Simulation summary

Sc4CoRhCu2 (R-3m) was studied in DFT (r2SCAN), where its absorption cross section per unit volume of a small sphere in water from 400 to 700 nm equals 22 μm²/μm³ and its absorption cross section per unit volume of a small sphere in water from 700 to 1350 nm equals 7.4 μm²/μm³.
Y$_{2}$Ge$_{2}$Bi (P4/mbm, No. 127) was studied in DFT (r2SCAN), where its plasma frequency ω$_{p}$ equals 3.74 eV, its rms Fermi velocity ⟨v_F²⟩^(1/2) equals 5.31 ×10⁵ m/s, its figure of merit ρ$_{0λ}$ equals 20.1 ×10⁻¹⁶ Ω m², its plasma frequency along the direction where it is lowest equals 3.32 eV, its plasma frequency along the direction where it is highest equals 4.47 eV and its ρλ along the most favorable axis equals 16.0 ×10⁻¹⁶ Ω m².
Within DFT (r2SCAN), 193Ir Mössbauer spectroscopy of LaIrCuGa$_{2}$ (P4/nmm, No. 129) is found to have an isomeric shift of iridium referred to Ir metal of -0.07 mm/s.
Cd$_{2}$TiO$_{4}$ (C2/m, No. 12) was studied in DFT (r2SCAN), where its theoretical lowest direct band-gap energy E$_{dir}$ equals 2.416 eV.
Y$_{3}$Pd$_{2}$Si$_{4}$ (C2/m, No. 12) was studied in DFT (r2SCAN), where its interband imaginary permittivity ε″ at 0.5 eV equals 50, its interband imaginary permittivity ε″ at 0.75 eV equals 36, its interband imaginary permittivity ε″ at 1 eV equals 28, its interband imaginary permittivity ε″ at 1.25 eV equals 27, its interband imaginary permittivity ε″ at 1.5 eV equals 19 and its interband imaginary permittivity ε″ at 2 eV equals 13.
The Au 4f core level of Au$_{3}$In$_{2}$ (P$\bar{3}$m1, No. 164) (reference: gold, in space group 225) was studied in DFT (r2SCAN), where its core-electron binding energy (CEBE) measured from the Fermi level equals 84.54 eV, its core-level shift (CLS) equals 0.54 eV, its initial-state core-level shift equals 0.47 eV and its screening contribution to ΔE$_{B}$ equals 0.07 eV.
Within DFT (r2SCAN), 2H-SiC (P63mc) is found to have a volumetric mass density of 3.22 g/cc, a signed distance to the hull of all other phases (positive above) of -295 meV per atom and an atomization energy per atom of 6.44 eV per atom. When it is measured, the density is 3.2 g/cm³ (2H wurtzite, single crystal, X-ray density, X-ray diffraction). When SiC (phase not stated) is measured, the cohesive energy is 283 kcal/mol (heat of vaporization).
Ta$_{3}$N$_{5}$ (Cmcm, No. 63) (+0.75% (010) biaxial strain) was studied in DFT (PBEsol), where its theoretical lowest direct band-gap energy E$_{dir}$ equals 1.393 eV.
Within DFT (r2SCAN), Ta$_{2}$NbW$_{3}$ (Cmmm, No. 65) is found to have a density of states N(E) averaged over approximately E$_{F}$ ± 0.2 eV of 0.739 states/eV per atom, a directionally averaged bare plasma frequency of 7.484 eV and an orientation-averaged ρλ product of 6.848 10⁻¹⁶ Ω m².
aluminum (111) in contact with Al-terminated aluminum diboride (0001) (aluminium diboride type) was studied in r2SCAN+rVV10, where its interfacial work of separation equals 1.99 J/m², its work of adhesion (limited to the metal's work of cohesion) equals 1.99 J/m², its contact angle equals 21 degrees and its separation between the metal and substrate slabs equals 2.35 Å.
Within DFT (r2SCAN), Ca$_{2}$YIn$_{3}$ (P4/mmm, No. 123) is found to have a modulus of rigidity of 23.8 GPa, an elastic modulus of 60.5 GPa, a Poisson's ratio σ of 0.27, a volumetric mass density of 5.14 g/cc, an incompressibility K of 44.4 GPa and an elastic anisotropy index Aᵁ of 3.6.
Within DFT (r2SCAN), Sc$_{3}$CuAu$_{2}$ (P4/mmm, No. 123) is found to have a plasma frequency ω$_{p}$ of 5.26 eV, an rms Fermi velocity ⟨v_F²⟩^(1/2) of 5.76 ×10⁵ m/s, a figure of merit ρ$_{0λ}$ of 10.7 ×10⁻¹⁶ Ω m², a plasma frequency along the direction where it is lowest of 4.76 eV, a plasma frequency along the direction where it is highest of 5.49 eV and a ρλ along the most favorable axis of 9.42 ×10⁻¹⁶ Ω m².
Within r2SCAN+rVV10, Ba6P3N (R-3) is found to have a shortest Ba–N distance of 2.75 Å and a shortest Ba–P distance of 3.15 Å.
Within r2SCAN+rVV10, Al2SiTe (I-42d) is found to have a BTE-calculated LTC along the a axis at 300 K using r2SCAN of 16.66 W/m-K, a phonon thermal conductivity along b at 300 K from r²SCAN Boltzmann transport calculations of 16.66 W/m-K, a κ$_{L}$ along c at 300 K (r2SCAN-BTE) of 14.97 W/m-K, a Λ$_{50}$ at 300 K (phonon BTE, r2SCAN) of 194.2 nm, an average lattice thermal conductivity κ$_{L}$ at 300 K without isotope scattering (Boltzmann transport equation, r2SCAN) of 16.91 W/m-K and a four-phonon contribution to the total scattering rate of heat-carrying phonons at 300 K (BTE, r2SCAN) of 8.1 %.
Holes in C16H12Ag2N8 (P-1) was studied in r2SCAN + spin-orbit coupling, where its S (300 K, doping 1e+18 cm⁻³) equals 606 uV/K, its S (300 K, doping 1e+19 cm⁻³) equals 409 uV/K, its S (300 K, doping 1e+20 cm⁻³) equals 220 uV/K and its S (300 K, doping 1e+21 cm⁻³) equals 71 uV/K.
CaB$_{3}$O$_{5}$(OH) (Pna2$_{1}$, No. 33) was studied in DFT (r2SCAN), where its energy above hull (E$_{hull}$) equals 0.0 meV per atom, its atomization energy per atom equals 6.26 eV per atom and its volumetric mass density equals 2.74 g/cc. Experiment gives CaB3O5(OH) (fabianite, P21/c) a density of 2.783 g/cm³.